First-principles data

Formula & Symmetry & System & Theory & Bandgap of the HSE06 calculation used as input to G0W0 [eV] \\
\hline
CaNiO$_{2}$ & Fd-3m, No. 227 & start: HSE06 & DFT (HSE06) & 4.84 \\